{"compound": "CoZr6Cl15", "space_group": "Im-3m, #229", "system": "at 300 K", "method": "DFT (r2SCAN)", "isotopically pure lattice thermal conductivity [W/(m K)]": 1.7, "isochoric heat capacity [MJ/(m³ K)]": 1.56, "heat capacity weighted anharmonic linewidth percent of frequency": 2.2, "cubic forces at classical thermal displacements percent of harmonic": 18}
{"compound": "Ge3Sb4O12", "space_group": "I-43d, #220", "system": "at 300 K", "method": "DFT (r2SCAN)", "isotopically pure lattice thermal conductivity [W/(m K)]": 2.7, "isochoric heat capacity [MJ/(m³ K)]": 2.05, "heat capacity weighted anharmonic linewidth percent of frequency": 2.4, "cubic forces at classical thermal displacements percent of harmonic": 16}